DFT results

Calculations on Ca₂PbUO₆ in R3 with r2SCAN yield an energy above hull of 81 meV/atom, a cohesive energy of 5.87 eV/atom, a density of 6.57 g/cm³ and a formation energy with spin-orbit coupling of -2.917 eV/atom. Calculations on BaZn₂As₂ in Fddd with r2SCAN+rVV10 yield an energy above hull of 59 meV/atom, a cohesive energy of 3.13 eV/atom and a density of 5.80 g/cm³. Calculations on SbAtBr₂ in C2/m with r2SCAN+rVV10 yield an energy above hull of 24 meV/atom, a density of 5.45 g/cm³ and a formation energy with spin-orbit coupling of -0.469 eV/atom. With r2SCAN+rVV10, we obtain for SrTcO₄I in C2/m an energy above hull of 27 meV/atom, a cohesive energy of 5.01 eV/atom, a density of 3.85 g/cm³ and a formation energy with spin-orbit coupling of -1.940 eV/atom.